formula; symmetry; case; theory; result; experiment
Ge2SnTe3S; Cm; -; DFT-PBEsol; ΔE_f -0.14 eV atom⁻¹; -
CaAu2F12; P-4m2; electrons as charge carriers; r2SCAN with spin–orbit coupling; "maximum PF/τ at 300 K 7.6 ×10¹⁰ W/(m K² s); maximum PF/τ at 600 K 15 ×10¹⁰ W/(m K² s); maximum PF/τ at 900 K 18 ×10¹⁰ W/(m K² s)"; -
rhodium triantimonide; Im-3; -; revPBE+D3; cell parameter a 9.215 Å; a = 9.232 Å (skutterudite, 298 K)
HoIrIn; P-62m; -; DFT (r2SCAN); D(E_F) with spin-orbit interaction 0.60 per eV per atom; -
magnesium pyrovanadate; P-1; Eu_Mg defect, 2i position, fractional coordinates 0.07, 0.29, 0.58; r2SCAN with HSE06 band edges; "number of unpaired electrons per defect of charge +2 5; number of unpaired electrons per defect of charge +1 6; number of unpaired electrons per defect of charge 0 7"; -
BaAs2P(001) slab; C2/m; t_film = 4.5 Å; hybrid DFT (HSE06); calculated min. direct gap 0.792 eV; -
Ni2PdAl3; P4/mmm; -; DFT (r2SCAN); "elastic stiffness C11 232 GPa; elastic stiffness C12 141 GPa; elastic stiffness C13 153 GPa; elastic stiffness C33 219 GPa; elastic stiffness C44 115 GPa; elastic stiffness C66 113 GPa"; -
NdBiO2Br2; P4/nmm; -; DFT (r2SCAN); "mass density 6.84 g/cm^3; energy relative to the most stable decomposition products 12 meV per atom"; -
Ag2Al2Se3S; C2; -; DFT (r2SCAN); "shear modulus G 18.1 GPa; E 49.0 GPa; Poisson's ratio (μ) 0.36; mass density 4.72 g/cm^3; B 56.2 GPa; universal anisotropy index A^U 0.86"; -
Pt3In7; Im-3m; -; DFT (r2SCAN); "pressure shift rate of the highest-frequency vibrational mode 4.2 cm-1/GPa; −d ln ω_max/d ln V 2.33; smallest Gruneisen parameter of phonon modes at 50 cm-1 and above -0.3; modulus of volume elasticity 103 GPa"; -
YSn3; Pm-3m; same cell size and shape as USn3; DFT-PBEsol; incompressibility 87 GPa; -
Sc2AuZn2; Cm; -; DFT (r2SCAN); worst-axis resistivity scaling figure of merit ρ_0 × λ 33.1 ×10⁻¹⁶ Ω m²; -
Ni2SnGe; Pbcm; -; DFT (r2SCAN); ΔE_f -0.22 eV atom⁻¹; -
K2BaAcF8; I-4m2; -; DFT (r2SCAN); density of states at the Fermi level 1.30 per eV per atom; -
CaV2O4; Fddd; -; r2SCAN+U; total magnetic moment per atom 0.00 μ_B/atom; -
LiLa2WO6; P21/c; -; hybrid DFT (HSE06); maximum absolute site-projected moment within W spheres 0.39 Bohr magnetons; -
U2Mo3Ge4; P21/c; -; DFT (r2SCAN); U magnetic moment 2.15 Bohr magnetons; -
Ag2ZnSnTe3S; Cm; electrons as charge carriers; HSE06 with spin–orbit coupling; "S at carrier concentration 1e+18 cm⁻³ and T = 600 K -329 μV/K; S at carrier concentration 1e+19 cm⁻³ and T = 600 K -198 μV/K; S at carrier concentration 1e+20 cm⁻³ and T = 600 K -108 μV/K"; -
Fe6Si5; C2/m; -; DFT (r2SCAN); ΔE_f -0.19 eV atom⁻¹; -
Ni6CuSb; P-6m2; -; DFT (r2SCAN); volume per atom 11.7 Å^3/atom; -
RbCaCdCl5; C2/c; -; r2SCAN+rVV10; energy spacing of the two uppermost valence bands 0.00 eV; -
SrSnSeS; Pmm2; -; hybrid DFT (HSE06); calculated band gap E_g 0.59 eV; -
K3Ge(OH)S3·H2O; P-1; -; r2SCAN+rVV10; calculated band gap E_g 3.68 eV; band gap = 3.7 eV (triclinic)
HgMgSe (Hg content 43.75%)/AlAsSb (Sb content 75%) heterojunction grown on Hg0.4375Mg0.5625Se(110); -; -; HSE06 with spin–orbit coupling; "VBM of Hg0.4375Mg0.5625Se relative to AlAs0.25Sb0.75 -1.184 eV; calculated energy gap of Hg0.4375Mg0.5625Se 1.576 eV; calculated energy gap of AlAs0.25Sb0.75 1.468 eV"; -